Computed values

Task: estimate the r2SCAN+rVV10 result for C6H4AgN5 (space group P-1).
Answer: mean Bader charge (Ag) 0.65 e, mean Bader charge (C) 0.35 e, mean Bader charge (N) -0.62 e and mean Bader charge (H) 0.09 e

Task: estimate the r²SCAN result for LaPd4Sn12 (space group Im-3).
Answer: mean Bader charge (La) 1.49 e, mean Bader charge (Pd) -0.87 e and mean Bader charge (Sn) 0.17 e

Q: What does r²SCAN give for LiP (lithium monophosphide) (space group No. 14)?
A: The mean Bader charge (Li) is 0.88 e and the mean Bader charge (P) is -0.88 e.

Task: estimate the r²SCAN result for BaLa5In3 (space group P-62m).
Answer: mean Bader charge (Ba) 0.85 e, mean Bader charge (La) 0.93 e and mean Bader charge (In) -1.84 e

Q: What does r²SCAN give for intermetallic Sc2Zn3In3 (space group No. 6)?
A: The mean Bader charge (Sc) is 1.41 e, the mean Bader charge (Zn) is -0.41 e and the mean Bader charge (In) is -0.53 e.

Q: What does r²SCAN give for intermetallic TiNi15Sn4 (space group No. 123)?
A: The mean Bader charge (Ti) is 1.46 e, the mean Bader charge (Ni) is -0.25 e and the mean Bader charge (Sn) is 0.57 e.

Task: estimate the r²SCAN result for calcium ruthenium gallium boride (CaRu2Ga2B) (space group No. 123).
Answer: mean Bader charge (Ca) 1.42 e, mean Bader charge (Ru) -0.52 e, mean Bader charge (Ga) -0.02 e and mean Bader charge (B) -0.35 e

Task: estimate the r²SCAN result for La(CN2)Cl (space group No. 11).
Answer: mean Bader charge (La) 2.18 e, mean Bader charge (C) 1.77 e, mean Bader charge (N) -1.60 e and mean Bader charge (Cl) -0.75 e

Q: What does r²SCAN give for intermetallic SrCoZn (space group No. 74)?
A: The mean Bader charge (Sr) is 1.20 e, the mean Bader charge (Co) is -0.64 e and the mean Bader charge (Zn) is -0.56 e.

Q: What does r2SCAN+rVV10 give for silver bismuth tin selenide (AgBi2SnSe5) (space group No. 36)?
A: The mean Bader charge (Ag) is 0.35 e, the mean Bader charge (Bi) is 1.10 e, the mean Bader charge (Sn) is 1.07 e and the mean Bader charge (Se) is -0.72 e.

Task: estimate the r2SCAN+rVV10 result for C14H8AgN3O3 (space group No. 2).
Answer: mean Bader charge (Ag) 0.66 e, mean Bader charge (C) 0.13 e, mean Bader charge (O) -0.58 e and mean Bader charge (N) -0.55 e

Q: What does r²SCAN give for La2AuAs2O (space group No. 12)?
A: The mean Bader charge (La) is 1.84 e, the mean Bader charge (Au) is -0.58 e, the mean Bader charge (As) is -0.88 e and the mean Bader charge (O) is -1.36 e.

Q: What does r2SCAN+rVV10 give for Zn(BF4)2 (zinc tetrafluoroborate) (space group No. 15)?
A: The mean Bader charge (Zn) is 1.55 e, the mean Bader charge (B) is 2.52 e and the mean Bader charge (F) is -0.82 e.

Task: estimate the r²SCAN result for intermetallic FePd2Pt6 (space group No. 136).
Answer: mean Bader charge (Fe) 1.03 e, mean Bader charge (Pd) 0.05 e and mean Bader charge (Pt) -0.19 e

Q: What does r²SCAN give for nickel hafnium sulfide (NiHf2S4) (space group No. 227)?
A: The mean Bader charge (Ni) is 0.50 e, the mean Bader charge (Hf) is 2.12 e and the mean Bader charge (S) is -1.18 e.

Task: estimate the r2SCAN+U result for Mn3Sn(PO4)6 (space group No. 1).
Answer: mean Bader charge (Mn) 2.16 e, mean Bader charge (Sn) 2.81 e, mean Bader charge (P) 3.90 e and mean Bader charge (O) -1.36 e

Task: estimate the r²SCAN result for potassium lithium rhodium fluoride (KLi2RhF6) (space group No. 15).
Answer: mean Bader charge (K) 0.91 e, mean Bader charge (Li) 0.92 e, mean Bader charge (Rh) 1.66 e and mean Bader charge (F) -0.73 e

Task: estimate the r²SCAN result for Cr16SiC4 (space group No. 12).
Answer: mean Bader charge (Cr) 0.48 e, mean Bader charge (Si) -0.99 e and mean Bader charge (C) -1.67 e

Q: What does r2SCAN+rVV10 give for lanthanum palladium selenide (La2PdSe3) (space group No. 62)?
A: The mean Bader charge (La) is 1.79 e, the mean Bader charge (Pd) is -0.24 e and the mean Bader charge (Se) is -1.11 e.

Task: estimate the r2SCAN+U+rVV10 result for V(C4O4)F·2H2O (space group No. 14).
Answer: mean Bader charge (V) 2.10 e, mean Bader charge (H) 0.66 e, mean Bader charge (C) 0.87 e, mean Bader charge (O) -1.25 e and mean Bader charge (F) -0.74 e

Q: What does r²SCAN give for Y12Mn5C15 (space group P-62m)?
A: The mean Bader charge (Y) is 1.77 e, the mean Bader charge (Mn) is 0.40 e and the mean Bader charge (C) is -1.55 e.

Q: What does r2SCAN+U give for strontium titanium niobium oxide (Sr2TiNbO6) (space group No. 12)?
A: The mean Bader charge (Sr) is 1.63 e, the mean Bader charge (Ti) is 2.24 e, the mean Bader charge (Nb) is 2.65 e and the mean Bader charge (O) is -1.36 e.

Task: estimate the r²SCAN result for intermetallic SrMg11Cu (space group No. 12).
Answer: mean Bader charge (Sr) 1.25 e and mean Bader charge (Cu) -4.55 e

Q: What does r2SCAN+rVV10 give for La4SnPS2 (space group No. 10)?
A: The mean Bader charge (La) is 1.61 e, the mean Bader charge (Sn) is -1.69 e, the mean Bader charge (P) is -1.81 e and the mean Bader charge (S) is -1.47 e.

Q: What does r²SCAN give for calcium palladium indium germanide (Ca3PdIn3Ge2) (space group No. 189)?
A: The mean Bader charge (Ca) is 1.37 e, the mean Bader charge (Pd) is -1.19 e, the mean Bader charge (In) is -0.02 e and the mean Bader charge (Ge) is -1.42 e.

Task: estimate the r²SCAN result for intermetallic Sr2PtCuIn4 (space group No. 38).
Answer: mean Bader charge (Sr) 1.36 e, mean Bader charge (Pt) -1.47 e, mean Bader charge (Cu) -0.67 e and mean Bader charge (In) -0.14 e

Q: What does r²SCAN give for intermetallic In6Ga2Sn (space group No. 12)?
A: The mean Bader charge (In) is 0.07 e, the mean Bader charge (Ga) is -0.16 e and the mean Bader charge (Sn) is -0.08 e.

Q: What does r2SCAN+U give for calcium chromium zirconium oxide (Ca2CrZrO6) (space group No. 14)?
A: The mean Bader charge (Ca) is 1.60 e, the mean Bader charge (Cr) is 2.11 e, the mean Bader charge (Zr) is 2.61 e and the mean Bader charge (O) is -1.32 e.

Q: What does r²SCAN give for intermetallic ScZr5Ni6 (space group No. 71)?
A: The mean Bader charge (Sc) is 1.50 e, the mean Bader charge (Zr) is 1.32 e and the mean Bader charge (Ni) is -1.35 e.

Task: estimate the r2SCAN+U result for magnesium titanium oxide (MgTi2O4) (space group No. 1).
Answer: mean Bader charge (Mg) 1.75 e, mean Bader charge (Ti) 2.03 e and mean Bader charge (O) -1.45 e

Q: What does r²SCAN give for intermetallic SrScGa2 (space group No. 123)?
A: The mean Bader charge (Sr) is 1.25 e, the mean Bader charge (Sc) is 1.42 e and the mean Bader charge (Ga) is -1.34 e.

Q: What does r2SCAN+rVV10 give for Ba5Sb2O2 (space group P4/mmm)?
A: The mean Bader charge (Ba) is 1.35 e, the mean Bader charge (Sb) is -1.89 e and the mean Bader charge (O) is -1.48 e.